{"formula": "rock-salt CdO", "case": "(001) slab, 11.8 Å thin film", "xc": "r2SCAN", "absorbed-to-incident intensity ratio I_abs/I_0 at 589 nm (free-standing film) [%]": 2.787, "absorbed-to-incident intensity ratio I_abs/I_0 at 193 nm (free-standing film) [%]": 16.48}